crystal, space group, case, functional, remark, result
orthorhombic magnesium silicon nitride, Pna2_1, Li-for-Mg substitution, r2SCAN with HSE06 band edges, further charges may be stable, unpaired-spin count for q = 0 1; unpaired-spin count for q = -1 0.00
ScOCl, Pmmn, S on Cl's site, r2SCAN+rVV10 with HSE06 band edges, -, unpaired-spin count for q = +3 0.00; unpaired-spin count for q = +1 0.00; unpaired-spin count for q = 0 1; unpaired-spin count for q = -1 0.00
CaO2, C2/c, F on O's site, r2SCAN with HSE06 band edges, -, unpaired-spin count for q = +1 0.00; unpaired-spin count for q = 0 1; unpaired-spin count for q = -1 0.00
M-type LuTaO4, C2/c, Lu on Ta's site, r2SCAN with HSE06 band edges, further charges may be stable, unpaired-spin count for q = 0 0.00; unpaired-spin count for q = -1 1; unpaired-spin count for q = -2 0.00